{"compound": "NaCoBr₃", "space_group": "Ama2, No. 40", "method": "r2SCAN+U+rVV10", "mean electron effective mass [electron masses]": 16.00}
{"compound": "Li3Ag15SbBr17", "space_group": "P31m", "method": "r2SCAN+D4", "remark": "the magnetic order is undecided", "largest atomic moment [μB]": 0.37, "magnetisation [T]": 0.02, "size of the spin polarisation at Fermi level [%]": 90}
{"compound": "SrSn3Te4", "space_group": "P4/mmm", "method": "r2SCAN + spin-orbit coupling", "remark": "The undoped crystal's own electrons and holes change the coefficient by 10 μV/K or more up to 10¹⁸ per cm³ at 600 K and up to 10¹⁹ at 900 K, and the second set's often at heavier doping and lower temperature too. Those values hang on the gap, and on giving electrons and holes the same relaxation time. r2SCAN usually makes a gap too narrow. HSE06 gives these bands a gap of 0.29 eV", "undoped Seebeck coefficient (300 K) [μV/K]": 92, "undoped Seebeck coefficient (600 K) [μV/K]": 97, "undoped Seebeck coefficient (900 K) [μV/K]": 68}
{"compound": "K₅Ti₂F₁₂", "space_group": "P1, No. 1", "method": "r2SCAN+U shifted to the HSE06 gap", "calculated onset above band gap [eV]": 0.01, "onset of direct absorption at 10 per μm [eV]": 7.15, "direct absorption at 589 nm [per μm]": 0.00, "efficiency of an ideal solar cell 0.5 μm thick by direct absorption [%]": 1.9}
{"compound": "Hf2Ti2Cd2AlGa", "space_group": "Pmm2", "system": "on the lattice of Hf2Ti2In2AlGa", "method": "r2SCAN+SOC", "density of states within about 0.4 eV of the Fermi level [states/eV per atom]": 0.845}
{"compound": "NbVAu₂", "space_group": "P4/mmm, No. 123", "method": "mBEEF", "volume [Å³ per atom]": 15.9}
{"compound": "zircon-type HfSiO₄", "space_group": "I4₁/amd, No. 141", "system": "bromine interstitial migration, q = +1", "method": "r²SCAN", "migration barrier (along [0 0 1]) [eV]": 0.30, "upper bound on the migration barrier (in all three dimensions) [eV]": 0.96}
{"compound": "HgSnN2", "space_group": "I-42d", "system": "on the lattice of CdSnN2", "method": "PBEsol+SOC", "lowest optical phonon at the zone centre (negative if imaginary) [cm⁻¹]": 53.21}